DFT results

r2SCAN run on CoAlO3 (cobalt aluminum oxide) (space group P21/c, #14) finished: energy above the convex hull of competing phases = 15 meV atom⁻¹
r2SCAN run on Sc3MgO (scandium magnesium oxide) (space group Pm-3m, #221) finished: energy above the convex hull of competing phases = -21 meV atom⁻¹, D(EF) = 0.52 per eV per atom
r2SCAN run on ZrGaSi2 (zirconium gallium silicide) (space group Pmma, #51) finished: energy above the convex hull of competing phases = 35 meV atom⁻¹, D(EF) = 0.24 per eV per atom
r2SCAN+U run on Mn2VO5 (manganese vanadium oxide) (space group C2/c, #15) finished: energy above the convex hull of competing phases = 35 meV atom⁻¹